First-principles data

Task: estimate the TASK result for Ag2 O4 Si1 Zn1 in Pc.
Answer: calculated excess of the least direct gap over the band gap in TASK 0.11 eV